Fe4SnSb12 in Im-3, Mössbauer signal from 121Sb nuclei | r2SCAN | isomer shift against InSb (Sb) -0.97 mm/s | quadrupole coupling (Sb) 8.66 mm/s | field gradient Vzz (Sb) -19.7 ×10²¹ V/m² | field gradient's asymmetry (Sb) 0.67